Computed values

formula & space group & case & measured & method & remark & theoretical Eg [eV] \\
\hline
monoclinic BiScS₃ & P2₁/m, #11 & - & - & GW (G0W0 from r2SCAN) & - & 2.12 \\
BiSc3Te2 & I4/mmm & - & - & HSE06 & - & 0.00 \\
monoclinic La₂AgGa₃ & Cm, #8 & - & - & HSE06 & - & 0.00 \\
monoclinic ScV₃O₉ & C2/c, #15 & - & - & GW (G0W0 from r2SCAN) & - & 4.76 \\
orthorhombic SrErCuS₃ & Cmcm, #63 & - & - & r²SCAN & 4f levels left out & 1.55 \\
tetragonal BaSrFe₂O₆ & P4/mmm, #123 & strained +2.25% in shear between [001] and [100] & - & OFR2 & - & 0.00 \\
TiNb2O6 & C2 & - & - & HSE06 & - & 0.00 \\
cubic ZrNbMoRu & F4̄3m, #216 & - & - & TM & - & 0.00 \\
tetragonal Ta₃Mo₃C₄ (110) & P4mm, #99 & 6.6 Å thick layer & - & HSE06 & - & 0.00 \\
orthorhombic In₄GaAsBi₄ & Imm2, #44 & constrained to the In₄GaAsSb₄ lattice & - & PBEsol & - & 0.00 \\
monoclinic InAl₂CrS₆ & C2/c, #15 & - & - & HSE06 & - & 2.10 \\
Zn2TeS & I-42d & - & ZnS0.5Te0.5 (alloy): band gap 2.36 eV & an optimally tuned hybrid with spin-orbit coupling & - & 2.86 \\
orthorhombic Ba₂MgIr₂ & Immm, #71 & - & - & r2SCAN+rVV10 & - & 0.00 \\
Zr4N3O & Cmmm & - & - & HSE03+SOC & - & 0.00 \\
Co2O3 & Ia-3 & - & Co2O3 (phase not stated): band gap 1.8 eV (approximate value) & r²SCAN & - & 0.80 \\
trigonal CsLi₂AcSb₂ & P3̄m1, #164 & - & - & r2SCAN+rVV10 & - & 1.06 \\
Hg3CdS4 & P-43m & - & - & HSE06 & - & 0.80 \\
hexagonal Ti₆NiAs₂ & P6̄2m, #189 & - & - & PBEsol+DMFT & - & 0.00 \\
orthorhombic MoRh₂Zn₂ & Cmmm, #65 & - & - & r²SCAN & - & 0.00 \\
tetragonal DyTi₂Co₂ & I4/mmm, #139 & - & - & PBEsol & - & 0.00 \\
trigonal InSbCl₆ & P3, #143 & - & - & HSE06 & - & 3.67 \\
Cs2SeS & P21/c & - & - & G0W0 with spin-orbit coupling & - & 3.72 \\
trigonal HfFe₅S₆ & P3̄1m, #162 & - & - & r²SCAN & not the ground state & 0.00 \\
tetragonal Zr₃HfO₈ & I4̄2m, #121 & - & - & ωB97X & - & 11.02 \\